## amorphous Sm0.6Y0.4O1.5 deposited on GaN
dielectric-dependent PBE0 results
remark: a learned potential made the glass; 4f levels left out
calculated E_g of the dielectric: 5.155 eV

## amorphous Tm0.9Ti0.1O1.55 on 4H-SiC
dielectric-dependent PBE0 results
remark: a learned potential made the glass; 4f levels left out
calculated E_g of the dielectric: 5.663 eV

## amorphous La0.8Hf0.2O0.97N0.42 deposited on 4H-SiC
dielectric-dependent PBE0 results
remark: a learned potential made the glass
calculated E_g of the dielectric: 3.364 eV

## amorphous HfSiO4 deposited on Si3Ge
dielectric-dependent PBE0 results
remark: a learned potential made the glass; this method failed its lab check
calculated E_g of the dielectric: 7.560 eV

## amorphous Mg0.6Ga0.4O1.2 deposited on 4H-SiC
dielectric-dependent PBE0 results
remark: a learned potential made the glass
calculated E_g of the dielectric: 5.314 eV

## amorphous ZrO1.45N0.36 deposited on 1L-WSe2
dielectric-dependent PBE0 results
remark: a learned potential made the glass; this method failed its lab check
calculated E_g of the dielectric: 4.139 eV

## amorphous Al0.9Ti0.1O1.55 deposited on 4H-SiC
dielectric-dependent PBE0 results
remark: a learned potential made the glass
calculated E_g of the dielectric: 6.972 eV

## amorphous Sn0.7Nb0.3O2.15 deposited on InP
dielectric-dependent PBE0 results
remark: a learned potential made the glass; this method failed its lab check
calculated E_g of the dielectric: 4.280 eV

## amorphous HfO1.71N0.19 deposited on 1L-WSe2
dielectric-dependent PBE0 results
remark: a learned potential made the glass; this method failed its lab check
calculated E_g of the dielectric: 5.295 eV

## amorphous Si0.9Sc0.1O1.95 on GaN
dielectric-dependent PBE0 results
remark: a learned potential made the glass
calculated E_g of the dielectric: 9.13 eV

## amorphous Mg0.6Hf0.4O1.4 deposited on 4H-SiC
dielectric-dependent PBE0 results
remark: a learned potential made the glass
calculated E_g of the dielectric: 6.213 eV

## amorphous Al0.6La0.4O1.5 deposited on 1L-MoS2
dielectric-dependent PBE0 results
remark: a learned potential made the glass; this method failed its lab check
calculated E_g of the dielectric: 6.325 eV

## amorphous Hf0.6Mg0.4O1.6 on GaN
dielectric-dependent PBE0 results
remark: a learned potential made the glass
calculated E_g of the dielectric: 6.239 eV

## amorphous Al2Zr2O7 deposited on Si
dielectric-dependent PBE0 results
remark: a learned potential made the glass; this method failed its lab check
calculated E_g of the dielectric: 6.334 eV